* Ni₁₅SnZn₄ in P4/mmm: r²SCAN main component V_zz of the EFG tensor at Sn 1.17 ×10²¹ V/m², (V_xx − V_yy)/V_zz at the Sn site 0.00
* Ba2Fe2N3 in Cmce: r²SCAN main component V_zz of the EFG tensor at Ba -20.9 ×10²¹ V/m², (V_xx − V_yy)/V_zz at the Ba site 0.14, absolute value of eQV_zz/h at the barium nucleus 119 MHz, Ba NQR frequency ν_NQR (highest line) 59.8 MHz, main component V_zz of the EFG tensor at Fe -8.14 ×10²¹ V/m², (V_xx − V_yy)/V_zz at the Fe site 0.71
* Cs₄GaI₅ in I4: r2SCAN+rVV10 main component V_zz of the EFG tensor at Cs -2.24 ×10²¹ V/m², (V_xx − V_yy)/V_zz at the Cs site 0.87, absolute value of eQV_zz/h at the cesium nucleus 0.185 MHz, Cs NQR frequency ν_NQR (highest line) 0.036 MHz, main component V_zz of the EFG tensor at Ga -3.92 ×10²¹ V/m², (V_xx − V_yy)/V_zz at the Ga site 0.00
* NbSc₄Zn₅ in P4/mmm: r²SCAN main component V_zz of the EFG tensor at Nb 0.92 ×10²¹ V/m², (V_xx − V_yy)/V_zz at the Nb site 0.00, absolute value of eQV_zz/h at the niobium nucleus 7.15 MHz, Nb NQR frequency ν_NQR (highest line) 1.19 MHz
* C₆H₄Cu₂N₄S₂ in P2₁/c: r2SCAN+rVV10 main component V_zz of the EFG tensor at Cu 4.44 ×10²¹ V/m², (V_xx − V_yy)/V_zz at the Cu site 0.92, absolute value of eQV_zz/h at the copper nucleus 23.6 MHz, Cu NQR frequency ν_NQR (highest line) 13.4 MHz, main component V_zz of the EFG tensor at S 21.3 ×10²¹ V/m², (V_xx − V_yy)/V_zz at the S site 0.21
* BLaPt₃ in Imma: r²SCAN main component V_zz of the EFG tensor at La -4.37 ×10²¹ V/m², (V_xx − V_yy)/V_zz at the La site 0.97, absolute value of eQV_zz/h at the lanthanum nucleus 21.8 MHz, La NQR frequency ν_NQR (highest line) 4.20 MHz, main component V_zz of the EFG tensor at B -0.53 ×10²¹ V/m², (V_xx − V_yy)/V_zz at the B site 0.04
* CoCu₂O₇Sr₂Y in Fmmm: r2SCAN+U main component V_zz of the EFG tensor at Sr -6.18 ×10²¹ V/m², (V_xx − V_yy)/V_zz at the Sr site 0.13, absolute value of eQV_zz/h at the strontium nucleus 45.6 MHz, Sr NQR frequency ν_NQR (highest line) 7.59 MHz, main component V_zz of the EFG tensor at Y -2.26 ×10²¹ V/m², (V_xx − V_yy)/V_zz at the Y site 0.08
* GeIrO₄ in Cmmm: r²SCAN main component V_zz of the EFG tensor at Ge 4.02 ×10²¹ V/m², (V_xx − V_yy)/V_zz at the Ge site 0.26, absolute value of eQV_zz/h at the germanium nucleus 19.1 MHz, Ge NQR frequency ν_NQR (highest line) 3.16 MHz
* BiCdCs in P4/nmm: r2SCAN+rVV10 main component V_zz of the EFG tensor at Bi -4.85 ×10²¹ V/m², (V_xx − V_yy)/V_zz at the Bi site 0.00, absolute value of eQV_zz/h at the bismuth nucleus 49.5 MHz, Bi NQR frequency ν_NQR (highest line) 8.26 MHz
* Pu₃Rb₃SnTe₈ in R-3m: r2SCAN+rVV10 main component V_zz of the EFG tensor at Rb -3.35 ×10²¹ V/m², (V_xx − V_yy)/V_zz at the Rb site 0.24, absolute value of eQV_zz/h at the rubidium nucleus 10.8 MHz, Rb NQR frequency ν_NQR (highest line) 5.46 MHz, main component V_zz of the EFG tensor at Sn -2.46 ×10²¹ V/m², (V_xx − V_yy)/V_zz at the Sn site 0.00
* Fe2Rh5Ir2 in P-1: r²SCAN main component V_zz of the EFG tensor at Fe 1.21 ×10²¹ V/m²
* AsMgRh in P4/nmm: r²SCAN main component V_zz of the EFG tensor at As -12.1 ×10²¹ V/m², (V_xx − V_yy)/V_zz at the As site 0.00, absolute value of eQV_zz/h at the arsenic nucleus 91.1 MHz, As NQR frequency ν_NQR (highest line) 45.6 MHz